Computed values

We ran r2SCAN on RbNaNiAs2 (space group Cmcm) and found that its abs(CQ) for Na is 1.41 MHz, its maximum sodium nuclear quadrupole resonance (NQR) frequency is 0.764 MHz, its electric field gradient Vzz at Ni is -5.56 ×10²¹ V/m², its quadrupole asymmetry parameter for nickel is 0.12, its abs(CQ) for Ni is 21.8 MHz and its maximum nickel nuclear quadrupole resonance (NQR) frequency is 10.9 MHz.